crystal & space group & functional & phonon cutoff energy [meV] \\
\hline
ScAu3 & Pmmn & PBEsol with spin–orbit coupling & 28 \\
YAgSn & P63mc & DFT (r2SCAN) & 22 \\